First-principles data

When Ti3AlC4 (space group Pm-3m, no. 221) is calculated with r²SCAN, the Cv (T = 50 K) is 5.6 J/(mol K), the Cv (T = 100 K) is 36.0 J/(mol K), the Cv (T = 200 K) is 101.6 J/(mol K), the Cv (T = 298 K) is 140.8 J/(mol K), the Cv (T = 600 K) is 181.6 J/(mol K) and the Cv (T = 1000 K) is 192.8 J/(mol K). When CaMg(TeO3)2 (space group C2/c, no. 15) is calculated with r²SCAN, the Cv (T = 50 K) is 48 J/(mol K), the Cv (T = 100 K) is 97 J/(mol K), the Cv (T = 200 K) is 160 J/(mol K), the Cv (T = 298 K) is 194 J/(mol K), the Cv (T = 600 K) is 232 J/(mol K) and the Cv (T = 1000 K) is 243 J/(mol K). We ran r2SCAN+rVV10 on Ba2Cd2Sb3 (space group C2/m, no. 12) and found that its Cv (T = 50 K) is 101.5 J/(mol K), its Cv (T = 100 K) is 149.1 J/(mol K), its Cv (T = 200 K) is 167.3 J/(mol K), its Cv (T = 298 K) is 171.5 J/(mol K), its Cv (T = 600 K) is 173.6 J/(mol K) and its Cv (T = 1000 K) is 174.3 J/(mol K). We ran r²SCAN on NaI3O8 (space group P-4, no. 81) and found that its Cv (T = 50 K) is 61 J/(mol K), its Cv (T = 100 K) is 125 J/(mol K), its Cv (T = 200 K) is 197 J/(mol K), its Cv (T = 298 K) is 235 J/(mol K), its Cv (T = 600 K) is 278 J/(mol K) and its Cv (T = 1000 K) is 290 J/(mol K). We ran r²SCAN on HfTiO4 (space group P1) and found that its Cv (T = 50 K) is 14.4 J/(mol K), its Cv (T = 100 K) is 41.4 J/(mol K), its Cv (T = 200 K) is 87.0 J/(mol K), its Cv (T = 298 K) is 112.2 J/(mol K), its Cv (T = 600 K) is 138.0 J/(mol K) and its Cv (T = 1000 K) is 145.2 J/(mol K). When Cs2SiP2 (space group Ibam, no. 72) is calculated with r2SCAN+rVV10, the Cv (T = 50 K) is 51.0 J/(mol K), the Cv (T = 100 K) is 77.0 J/(mol K), the Cv (T = 200 K) is 102.5 J/(mol K), the Cv (T = 298 K) is 113.0 J/(mol K), the Cv (T = 600 K) is 121.5 J/(mol K) and the Cv (T = 1000 K) is 123.5 J/(mol K). We ran r²SCAN on ScFe4Al8 (space group I4/mmm, no. 139) and found that its Cv (T = 50 K) is 29 J/(mol K), its Cv (T = 100 K) is 126 J/(mol K), its Cv (T = 200 K) is 243 J/(mol K), its Cv (T = 298 K) is 283 J/(mol K), its Cv (T = 600 K) is 313 J/(mol K) and its Cv (T = 1000 K) is 320 J/(mol K). When YAgSe2 (space group P2_12_12_1, no. 19) is calculated with r²SCAN, the Cv (T = 50 K) is 45.6 J/(mol K), the Cv (T = 100 K) is 77.2 J/(mol K), the Cv (T = 200 K) is 93.2 J/(mol K), the Cv (T = 298 K) is 96.8 J/(mol K), the Cv (T = 600 K) is 98.8 J/(mol K) and the Cv (T = 1000 K) is 99.6 J/(mol K). We ran r2SCAN+rVV10 on silicon ditelluride (SiTe2) (space group I-42d, no. 122) and found that its Cv (T = 50 K) is 33.0 J/(mol K), its Cv (T = 100 K) is 48.3 J/(mol K), its Cv (T = 200 K) is 63.3 J/(mol K), its Cv (T = 298 K) is 69.0 J/(mol K), its Cv (T = 600 K) is 73.2 J/(mol K) and its Cv (T = 1000 K) is 74.1 J/(mol K). When ZrTa2N (space group P4/nmm, no. 129) is calculated with r²SCAN, the Cv (T = 50 K) is 23.2 J/(mol K), the Cv (T = 100 K) is 52.8 J/(mol K), the Cv (T = 200 K) is 77.6 J/(mol K), the Cv (T = 298 K) is 87.6 J/(mol K), the Cv (T = 600 K) is 96.4 J/(mol K) and the Cv (T = 1000 K) is 98.4 J/(mol K). When Ag2Sc2HfS6 (space group P-31m, no. 162) is calculated with r²SCAN, the Cv (T = 50 K) is 77 J/(mol K), the Cv (T = 100 K) is 154 J/(mol K), the Cv (T = 200 K) is 229 J/(mol K), the Cv (T = 298 K) is 252 J/(mol K), the Cv (T = 600 K) is 268 J/(mol K) and the Cv (T = 1000 K) is 272 J/(mol K). We ran r2SCAN+U on La4NiCo3O12 (space group P-1, no. 2) and found that its Cv (T = 50 K) is 62 J/(mol K), its Cv (T = 100 K) is 170 J/(mol K), its Cv (T = 200 K) is 328 J/(mol K), its Cv (T = 298 K) is 402 J/(mol K), its Cv (T = 600 K) is 470 J/(mol K) and its Cv (T = 1000 K) is 488 J/(mol K).